First-principles data

Sr2In2O2Te3 (C2/m)
functional: DFT-r2SCAN
average distance from the In site to its first coordination shell: 2.077 angstrom